With PBE, we obtain for Al7Cu in P-6m2, No. 187 a unit cell volume (Z = 1) of 126.5 Å³.
Calculations on Zn12Y in I4/mmm, No. 139 with r²SCAN+rVV10 yield a cell volume of 386.6 Å³ and a number of atoms in the cell of 26.
With r2SCAN, we obtain for Co10MnB3 in Fm-3m, No. 225 a unit cell volume of 1116 Å³ and a number of formula units Z of 8.
Calculations on Al4Ru5Mn in P4/mmm, No. 123 with PET-OMat-S (machine-learned potential) yield a cell volume (Z = 1) of 134.7 Å³ and a volume per atom of 13.46 Å³.
Calculations on SnPtCa in P-62m, No. 189 with r2SCAN yield a volume of the unit cell of 198.6 Å³ and a number of formula units Z of 3.
Calculations on GaIn3PSb3 in Pmm2, No. 25 with PET-MAD-S 1.6 (machine-learned potential) yield a conventional cell volume of 247.3 Å³, a number of formula units Z of 1 and a volume per atom of 30.91 Å³.
Calculations on Sc4Bi3Te in Cmmm with r2SCAN yield a cell volume V (Z = 2) of 428.7 Å³ and a volume per atom of 26.79 Å³.
With r²SCAN+rVV10, we obtain for Ag2AsPSe4 in P1, No. 1 a unit cell volume of 204.6 Å³ and a number of formula units Z of 1.
With PBEsol, we obtain for ZrHf2Pb2O8 in C2/m, No. 12 a cell volume of 402.4 Å³ and a number of formula units Z of 2.
With PBEsol, we obtain for ZrNiGe in P4/nmm a volume of the unit cell (6 atoms) of 92.74 Å³.
Calculations on cubic K2SeBr6 in Fm-3m with revPBE yield a volume of the unit cell (Z = 4) of 1348 Å³.
Calculations on ZnCuAgSiS4 in Pc, No. 7 with HSE06 yield a volume of the unit cell (32 atoms) of 628.2 Å³.
With r²SCAN+rVV10, we obtain for Sn8Sb4Te3 in C2/m, No. 12 a unit cell volume (30 atoms) of 939.9 Å³.
With r2SCAN, we obtain for TaAlEuO5 in C2/c, No. 15 a unit cell volume (Z = 4) of 422.1 Å³.
Calculations on Al6P3AsSb2 in Pm with PBEsol yield a conventional cell volume (12 atoms) of 282.5 Å³.
Calculations on copper metaborate CuB2O4 with r²SCAN+U yield a conventional cell volume of 743.4 Å³ and a number of atoms in the cell of 84.